{"formula": "CaTa4O11", "sg": "P6322", "xc": "DFT-r2SCAN", "cell volume V (Z = 2) [Å³]": 411.8}
{"formula": "V6MoRh", "sg": "Cmmm", "xc": "DFT-r2SCAN", "cell volume V (Z = 2) [Å³]": 215.5, "volume per atom [Å³]": 13.47}
{"formula": "MoSnS4", "sg": "Cmmm", "xc": "DFT-r2SCAN", "volume of the unit cell [Å³]": 253.9, "number of atoms in the cell": 12, "volume per atom [Å³]": 21.16}
{"formula": "IrNi2AgO6", "sg": "R3", "xc": "DFT-r2SCAN", "remark": "doubtful", "volume of the conventional unit cell (hexagonal axes, Z = 3) [Å³]": 318.4, "volume per atom [Å³]": 10.61}
{"formula": "perovskite YVO3", "sg": "Pnma", "xc": "r²SCAN+U", "conventional cell volume (20 atoms) [Å³]": 225.8}
{"formula": "TaTi2Ni2Si3", "sg": "Pm", "xc": "vdW-DF", "unit cell volume [Å³]": 118.1, "number of atoms in the cell": 8}
{"formula": "NaMgP", "sg": "P4/nmm", "xc": "PBEsol+D3(BJ)-ATM", "unit-cell volume (6 atoms) [Å³]": 121.0}
{"formula": "rhombohedral trinickel diselenide", "sg": "R32", "xc": "DFT (LDA)", "conventional cell volume (hexagonal axes) [Å³]": 216.1, "number of atoms in the cell": 15}